| crystal | symmetry | method | remark | result |
|---|---|---|---|---|
| manganese orthoborate | Pnnm | HSE06 | - | cell volume 229.7 Å³; number of formula units Z 2; volume per atom 10.44 Å³ |
| WGeSi | I4mm | PBE | - | cell volume 87.33 Å³; number of atoms in the cell 6; volume per atom 14.55 Å³ |
| NaW2O6 | Immm | r2SCAN+U | - | cell volume 444.2 Å³; number of formula units Z 4 |
| ilmenite-type nickel titanate | - | HSE06+D3 | D3 may have made this false | cell volume (hexagonal axes) 295.2 Å³; number of atoms in the cell 30; volume per atom 9.840 Å³ |
| nickel tungstate | I4_1md | r2SCAN+U | - | cell volume 260.2 Å³; number of atoms in the cell 24 |
| NbZrO4 | P-4m2 | PBEsol | - | cell volume 63.65 Å³; number of formula units Z 1; volume per atom 10.61 Å³ |
| ε-ZrH2 | I4/mmm | r2SCAN | - | cell volume (6 atoms) 54.94 Å³; volume per atom 9.156 Å³ |
| Zn2ZrTiN4 | Pc | HSE06 | - | cell volume 183.2 Å³; number of formula units Z 2; volume per atom 11.45 Å³ |
| ZrSi5C6 | P3m1 | PBEsol | - | cell volume (Z = 1) 134.6 Å³ |
| WCrSi2C4 | P3m1 | HSE06 | - | cell volume 89.79 Å³; number of formula units Z 1; volume per atom 11.22 Å³ |
| Ag4Hg2SiGeSe4Te4 | C2 | PBEsol | - | cell volume 902.8 Å³; number of formula units Z 2 |
| MgBeSe2 | Pmn2_1 | r2SCAN+rVV10 | - | cell volume (32 atoms) 602.2 Å³ |
| Pt2CrO6 | C2/m | r2SCAN+U | - | cell volume 194.9 Å³; number of atoms in the cell 18 |
| YCuIn5 | P4/mmm | PBEsol | - | cell volume (Z = 1) 157.3 Å³ |
| filled skutterudite EuRu4Sb12 | - | PBE | - | cell volume 830.3 Å³; number of formula units Z 2 |
| Dy2MnPdO6 | P2_1/c | r2SCAN+U | - | cell volume 229.0 Å³; number of atoms in the cell 20 |